Computed values

TaVCSe2 (space group P3m1) | HSE06+D3(BJ) | unit-cell volume 74.29 Å³ | number of atoms in the cell 5
AlPdMgLi (space group F-43m) | r²SCAN | conventional cell volume 242.4 Å³ | number of atoms in the cell 16
SrV2O6 (space group C2/m) | PBEsol | unit-cell volume (18 atoms) 231.6 Å³
SnBePAs (space group Cc) | vdW-DF2 | unit cell volume 365.9 Å³ | number of atoms in the cell 16
ZnCuRuMg (space group Pmmm) | PET-MAD-S 1.6 (machine-learned potential) | conventional cell volume 54.34 Å³ | number of formula units Z 1
AlB2-type niobium diboride (space group P6/mmm) | PBE+rVV10L | cell volume V (Z = 1) 27.70 Å³ | volume per atom 9.232 Å³
ZnCu2SiSe2Te2 (space group Fmm2) | PET-OMat-S+D3(BJ) (machine-learned potential) | cell volume V (32 atoms) 748.8 Å³
IrTi3Si4 (space group Pm) | PBEsol | volume of the unit cell (8 atoms) 113.0 Å³ | volume per atom 14.13 Å³